Calculated properties

Calculations on Pd$_4$CdSi$_2$ (#136) with r²SCAN yield a unit cell volume of 216.9 Å³ and a number of formula units Z of 2.
With SevenNet-l3i5 (machine-learned potential), we obtain for ZnHfO$_3$ (#8) a conventional cell volume of 253.5 Å³ and a number of atoms in the cell of 20.
Calculations on LaRe2 (Fd-3m) with GGA-PBE yield a volume of the unit cell of 483.6 Å³ and a number of atoms in the cell of 24.
With r²SCAN+rVV10, we obtain for SnMoO$_5$ (#15) a volume of the unit cell (28 atoms) of 440.7 Å³.
Calculations on InGa$_2$ (#139) with r²SCAN yield a conventional cell volume (6 atoms) of 125.6 Å³.
Calculations on TiWN$_2$ (#141) with r²SCAN yield a unit-cell volume (Z = 4) of 156.5 Å³ and a volume per atom of 9.782 Å³.
Calculations on K3Ba5Cu10Te16 (P4mm) with r²SCAN yield a cell volume (34 atoms) of 970.7 Å³ and a volume per atom of 28.55 Å³.
Calculations on NbMoN$_2$ (#164) with DFT-LDA yield a conventional cell volume of 40.01 Å³ and a number of formula units Z of 1.
With ωB97X, we obtain for kesterite CuAgZnSnS$_4$ a cell volume (16 atoms) of 351.0 Å³ and a volume per atom of 21.94 Å³.
With GGA-PBEsol, we obtain for InAl$_3$AsSb$_3$ (#160) a unit cell volume (hexagonal axes, 24 atoms) of 691.3 Å³ and a volume per atom of 28.80 Å³.
With MS2, we obtain for orthorhombic LaScO3 (Pnma) a conventional cell volume of 264.2 Å³ and a number of formula units Z of 4.
Calculations on Pb$_6$CdTe$_7$ (#139) with PET-OMAD-S (machine-learned potential) yield a cell volume V of 911.6 Å³ and a number of atoms in the cell of 28.